Calculated properties

Compound & Symmetry & Theory & Result \\
\hline
monoclinic AsLaSeSr & P2/m & PET-MAD-S 1.6+D3(BJ) (machine-learned potential) & volume of the conventional unit cell 237.3 Å³; number of formula units Z 2 \\
Ni7Si4 & P-6m2 & MACE-MPA-0 (machine-learned potential) & volume of the conventional unit cell 127.5 Å³; number of atoms in the cell 11 \\
triclinic AlMo8NiTi2 & P-1 & HSE & volume of the conventional unit cell (Z = 1) 181.0 Å³ \\
monoclinic OS2Y2 & P21/c & r²SCAN & volume of the conventional unit cell 386.4 Å³; number of atoms in the cell 20 \\
hexagonal C40 titanium disilicide & - & HSE & volume of the conventional unit cell (Z = 3) 125.0 Å³ \\
hexagonal Cd4GaN2Zn & P-6m2 & r2SCAN+rVV10 & volume of the conventional unit cell (Z = 1) 133.8 Å³ \\
cubic AlMn4Ti & F-43m & r²SCAN & volume of the conventional unit cell (24 atoms) 289.6 Å³ \\
cubic Cd3Ni & Pm-3m & r²SCAN & volume of the conventional unit cell (4 atoms) 70.47 Å³; volume per atom 17.62 Å³ \\
tetragonal Mo2Ru5W3 & P4/mmm & GGA-PBEsol & volume of the conventional unit cell (10 atoms) 144.6 Å³; volume per atom 14.46 Å³ \\
tetragonal Al3In2Sb5 & I-4m2 & DFT-LDA & volume of the conventional unit cell 606.1 Å³; number of atoms in the cell 20 \\
rhombohedral GaIn2O6Sc & R3 & GGA-PBEsol & volume of the conventional unit cell (hexagonal axes) 350.7 Å³; number of formula units Z 3; volume per atom 11.69 Å³ \\
orthorhombic cobalt chromate & Cmcm & r2SCAN+U & volume of the conventional unit cell 285.4 Å³; number of formula units Z 4; volume per atom 11.89 Å³ \\
monoclinic Pt2S2Se4Sn & C2/m & HSE06+D3(BJ) & volume of the conventional unit cell (18 atoms) 365.4 Å³ \\
Sc6Pd16Si7 & Fm-3m & r²SCAN & volume of the conventional unit cell (Z = 4) 1800 Å³ \\
Y2Hf3C4P & R3m & PET-MAD-S 1.6 (machine-learned potential) & volume of the conventional unit cell (hexagonal axes, Z = 3) 449.8 Å³ \\
monoclinic Li2O6Si2Zn & P2 & rigid-ion Morse (force field) & volume of the conventional unit cell (Z = 1) 141.5 Å³; volume per atom 12.86 Å³ \\
rhombohedral AgAu3Ba8 & R-3m & r2SCAN+rVV10 & volume of the conventional unit cell (hexagonal axes) 1728 Å³; number of atoms in the cell 36 \\
CsCl-type AuMg & - & PET-MAD-S 1.6 (machine-learned potential) & volume of the conventional unit cell 35.24 Å³; number of atoms in the cell 2 \\
orthorhombic AlO4W & Cmmm & r²SCAN & volume of the conventional unit cell 118.8 Å³; number of atoms in the cell 12; volume per atom 9.896 Å³ \\
Li6PO5Cl & F-43m & DFT-LDA & volume of the conventional unit cell 542.5 Å³; number of formula units Z 4; volume per atom 10.43 Å³ \\
V3O4F2 & Pmn21 & r2SCAN+U & volume of the conventional unit cell (18 atoms) 189.7 Å³ \\
fergusonite lutetium tantalate & C2/c & GGA-PBEsol & volume of the conventional unit cell (24 atoms) 282.2 Å³; volume per atom 11.76 Å³ \\
rhombohedral RhS2Tl & R-3m & r²SCAN & volume of the conventional unit cell (hexagonal axes, Z = 3) 243.7 Å³ \\
orthorhombic HgPb2S4Sn & Pmm2 & GGA-PBEsol & volume of the conventional unit cell 190.3 Å³; number of formula units Z 1 \\
monoclinic Bi2SSb2Te5 & C2/m & PBE+D3(BJ) & volume of the conventional unit cell (20 atoms) 625.9 Å³ \\
cubic Ge5Sn3 & P-43m & PET-OMat-S (machine-learned potential) & volume of the conventional unit cell (8 atoms) 227.8 Å³; volume per atom 28.48 Å³ \\
rhombohedral GeRu4Si3 & R3 & GGA-PBE & volume of the conventional unit cell (hexagonal axes) 327.0 Å³; number of formula units Z 3; volume per atom 13.63 Å³ \\
Mg2ZnCl6 & I-42d & r²SCAN & volume of the conventional unit cell 1000 Å³; number of formula units Z 4; volume per atom 27.79 Å³ \\
tetragonal CoRuTa4 & I422 & SG4 & volume of the conventional unit cell 192.1 Å³; number of atoms in the cell 12 \\
K2NiF4-type calcium orthogermanate & I4/mmm & PET-OMat-S (machine-learned potential) & volume of the conventional unit cell (Z = 2) 169.3 Å³ \\
cubic antiperovskite OSnSr3 & - & AM05 & volume of the conventional unit cell (5 atoms) 134.2 Å³ \\
triclinic Ga2MgSe2Te2 & P1 & GGA-PBEsol & volume of the conventional unit cell 197.5 Å³; number of atoms in the cell 7 \\